First-principles data

With r²SCAN+rVV10, we obtain for CoPd2Te6 in P-31m, no. 162 a mean net atomic charge of Co from Bader analysis of 0.15 e, a mean net atomic charge of Pd from Bader analysis of -0.18 e and a mean net atomic charge of Te from Bader analysis of 0.03 e.
Calculations on RaSiO2(OH)2 in P21/c, no. 14 with r2SCAN yield a mean net atomic charge of Ra from Bader analysis of 1.72 e, a mean net atomic charge of H from Bader analysis of 0.62 e, a mean net atomic charge of Si from Bader analysis of 3.30 e and a mean net atomic charge of O from Bader analysis of -1.56 e.
With r2SCAN, we obtain for NbNi3 in Pmmn a mean net atomic charge of Nb from Bader analysis of 1.28 e and a mean net atomic charge of Ni from Bader analysis of -0.43 e.
With r2SCAN, we obtain for Mg8Pd2Zn in Cm, no. 8 a mean net atomic charge of Mg from Bader analysis of 1.41 e, a mean net atomic charge of Pd from Bader analysis of -4.01 e and a mean net atomic charge of Zn from Bader analysis of -3.21 e.
With r2SCAN, we obtain for CaYIr in C2/m, no. 12 a mean net atomic charge of Ca from Bader analysis of 1.29 e, a mean net atomic charge of Y from Bader analysis of 1.11 e and a mean net atomic charge of Ir from Bader analysis of -2.41 e.
Calculations on SrSn2Se4 in Cmcm, no. 63 with r²SCAN+rVV10 yield a mean net atomic charge of Sr from Bader analysis of 1.53 e, a mean net atomic charge of Sn from Bader analysis of 1.15 e and a mean net atomic charge of Se from Bader analysis of -0.96 e.
Calculations on Sr2AuGa7 in P-4m2, no. 115 with r2SCAN yield a mean net atomic charge of Sr from Bader analysis of 1.38 e, a mean net atomic charge of Au from Bader analysis of -1.03 e and a mean net atomic charge of Ga from Bader analysis of -0.25 e.
Calculations on CoNi9Ge2 in P4/mmm, no. 123 with r2SCAN yield a mean net atomic charge of Co from Bader analysis of 0.27 e, a mean net atomic charge of Ni from Bader analysis of -0.07 e and a mean net atomic charge of Ge from Bader analysis of 0.20 e.